Calculated properties

P63/mmc NbSe2(0001) on P6/mmm SrPd5(0001), fit 3
functional: r²SCAN+rVV10
work of separation per unit area: 1.95 J m-2
closest atomic contact across the interface: 2.35 Å
CPD: 1.97 eV

V7Ga in I4/mmm
functional: r2SCAN
abs. cross section per particle volume (small sphere in water, 400–700 nm): 11 μm²/μm³
abs. cross section per particle volume (small sphere in water, 700–1350 nm): 3.7 μm²/μm³

Ba20Ga5Ir7O44 in Pm, neutral Ba vacancy, site 1a at 0.07 0 0.73, Ba-rich
functional: r2SCAN
energy of formation: 6.14 eV

Ag2MgSnSe4 in I-42m
functional: HSE06 + spin-orbit coupling
σ/τ (undoped, 600 K): 0.00028 ×10¹⁸ per Ω m s
σ/τ (undoped, 900 K): 0.013 ×10¹⁸ per Ω m s

ordered Mg0.2Cd0.8Te in I-4m2
functional: r²SCAN and r²SCAN+rVV10
remark: signs depend on the cell's orientation
electro-optic coefficient r51: 4.85 pm/V
electro-optic coefficient r13: 4.78 pm/V

In2F3 in C2/m, electrons
functional: HSE06 + spin-orbit coupling
Seebeck coefficient α for a doping density of 1e+18/cm³ at 900 K: -586 uV/K
Seebeck coefficient α for a doping density of 1e+19/cm³ at 900 K: -389 uV/K
Seebeck coefficient α for a doping density of 1e+20/cm³ at 900 K: -202 uV/K
Seebeck coefficient α for a doping density of 1e+21/cm³ at 900 K: -70 uV/K

SnMgCu2Te4 in I-4, holes
functional: HSE06 + spin-orbit coupling
maximum S²σ/τ at 300 K: 5.1 ×10¹⁰ W/(m K² s)
maximum S²σ/τ at 600 K: 16 ×10¹⁰ W/(m K² s)
maximum S²σ/τ at 900 K: 32 ×10¹⁰ W/(m K² s)

SnLa4SiTe2 in P2/m
functional: r²SCAN+rVV10
electron occupation of the 5p subshell per tellurium atom: 4.5
band center ε_5p − E_F of occupied Te states: -3.04 eV

Na3Ba3Sb2Bi in P-62m, +3.6% shear strain between [11-20] and [0001]
functional: MVS
CBM effective mass: 0.35 m_0

AuNiMg2 in P4/mmm
functional: r2SCAN
electron occupation of the 3d subshell per nickel atom: 9.1
band center ε_3d − E_F of occupied Ni states: -1.64 eV
electron occupation of the 5d subshell per gold atom: 9.8
band center ε_5d − E_F of occupied Au states: -5.15 eV

Ir2AgZn3 in Cmmm
functional: r2SCAN
ρλ product along the least favorable axis: 22.6 ×10⁻¹⁶ Ω m²

MgTe in F-43m
functional: SCAN
computed minimum vertical band gap: 3.061 eV
measured: band gap = 3.4 eV (zincblende, direct, low temperature)

Ni3Na4Sb2O10 in C2/m
functional: HSE06
highest Ni on-site moment magnitude within atom-centered spheres: 1.70 μB

SrNpZrO6 in P-31c
functional: r2SCAN
n-type DOS effective mass: 16 m_0
N_C (300 K): 1.6e+21 cm⁻³
ΔE to next CB (same spin): 0.00 eV
energy separation to the opposite-spin conduction band minimum: 0.08 eV
valence-band density-of-states effective mass: 29 m_0
valence-band effective DOS at 300 K: 4e+21 cm⁻³

InAsSe3 in Cmc2_1, tin atom occupying an arsenic lattice site, at the allowed chemical potentials that minimize its formation energy
functional: r²SCAN+rVV10 with HSE06 band edges
remark: further charges may be stable
ΔE_f(q = +1) with the Fermi energy at the VBM: -0.29 eV
ΔE_f(q = 0) with the Fermi energy at the VBM: 0.41 eV
ΔE_f(q = -1) with the Fermi energy at the VBM: 1.05 eV

AgAlO2(10-10) [P6_3/mmc]/CaCl2(010) [Pnnm] heterojunction
functional: r²SCAN+rVV10 with HSE06 band edges
hole barrier from AgAlO2 into CaCl2: 0.589 eV
electron barrier from CaCl2 into AgAlO2: -3.58 eV